Computed values

[r2SCAN+rVV10] monoclinic In(TeO3)Cl (P21/c): unit cell volume (Z = 4) = 392.6 Å³
[LDA] hexagonal YCo(CN)6 (P63/mmc): cell volume = 592.2 Å³, number of atoms in the cell = 28
[r2SCAN] α-ThC2: unit-cell volume (12 atoms) = 188.0 Å³, volume per atom = 15.67 Å³
[PBE] orthorhombic Sc4Mn2Al2Sn3 (Ibam): unit cell volume = 898.9 Å³, number of formula units Z = 4
[r2SCAN] cubic Fe3Ni20B6 (Fm-3m): unit-cell volume = 1116 Å³, number of atoms in the cell = 116
[HSE06] Rb3NaBe2F8 (P-3m1): cell volume = 218.7 Å³, number of formula units Z = 1
[r2SCAN+rVV10] tetragonal MgSnSb2 (P-42c): cell volume = 548.6 Å³, number of atoms in the cell = 16
[r2SCAN+rVV10] Be4SbI5 (Pmm2): unit cell volume (10 atoms) = 279.7 Å³
[MACE-MPA-0+D3(BJ) (machine-learned potential)] tetragonal ScTaO4 (P-4m2): volume of the unit cell = 63.10 Å³, number of formula units Z = 1
[r2SCAN+D4] monoclinic Ho3O4Cl (C2/m): unit cell volume (96 atoms) = 1474 Å³
[Tersoff (force field)] SiO2 (Ima2): unit cell volume = 450.4 Å³, number of formula units Z = 8
[SCAN+rVV10] tetragonal BaSb4O6 (P4/mmm): cell volume = 173.4 Å³, number of formula units Z = 1
[r2SCAN+rVV10] triclinic C8H22Al2F2N2O8P2 (P-1): unit cell volume = 420.9 Å³, number of atoms in the cell = 46
[PBEsol] tetragonal SrCdW2O8 (I-4): unit cell volume (Z = 2) = 321.4 Å³
[r2SCAN] tetragonal Fr4TlF5 (I4): unit-cell volume = 554.2 Å³, number of atoms in the cell = 20, volume per atom = 27.71 Å³
[r2SCAN+U] cubic Sr8ScAl3Ru4O24 (Pm-3m): cell volume V (40 atoms) = 470.4 Å³
[LDA] L12 Pt3Zn (Pm-3m): cell volume V (Z = 1) = 56.73 Å³
[r2SCAN] ScNi2 (Fd-3m): volume of the unit cell = 321.1 Å³, number of atoms in the cell = 24
[r2SCAN] Ba2ZrS2Te2 (I4/mmm): volume of the conventional unit cell (Z = 2) = 446.9 Å³, volume per atom = 31.92 Å³
[PBEsol] TlSe-type InGaTe2 (I4/mcm): unit cell volume = 453.0 Å³, number of formula units Z = 4, volume per atom = 28.31 Å³
[HISS] tetragonal TiV5W2 (I4/mmm): unit-cell volume = 226.1 Å³, number of formula units Z = 2
[optB88-vdW] rhombohedral PdCrO2 (R-3m): volume of the unit cell (hexagonal axes, 12 atoms) = 135.0 Å³, volume per atom = 11.25 Å³
[rVV10] chalcopyrite MgSiAs2 (I-42d): cell volume V (16 atoms) = 391.1 Å³
[OFR2] Co7Al (Fm-3m): cell volume = 342.6 Å³, number of formula units Z = 4
[r2SCAN+rVV10] orthorhombic Ga2O(CN2)2 (Cmc21): unit-cell volume (Z = 4) = 583.6 Å³
[MACE-MPA-0 (machine-learned potential)] monoclinic HfZr2N3 (C2/m): cell volume = 289.1 Å³, number of atoms in the cell = 24
[r2SCAN+U] KCa6V4O17 (C2/m): volume of the conventional unit cell = 845.0 Å³, number of formula units Z = 2, volume per atom = 15.09 Å³
[rev-vdW-DF2] cubic Li2MgPb (Fm-3m): unit-cell volume = 312.9 Å³, number of atoms in the cell = 16
[r2SCAN] tetragonal Ca3Hf5C5O3 (P4/nmm): cell volume (Z = 2) = 413.4 Å³, volume per atom = 12.92 Å³
[optB86b-vdW] rhombohedral SnP2Se6 (R3): unit cell volume (hexagonal axes, 27 atoms) = 695.2 Å³
[PBEsol] cubic Cs2KAsF6 (Fm-3m): conventional cell volume = 778.3 Å³, number of formula units Z = 4
[MACE-MPA-0 (machine-learned potential)] Si3NbHf2N6 (P3m1): unit cell volume (12 atoms) = 117.8 Å³, volume per atom = 9.818 Å³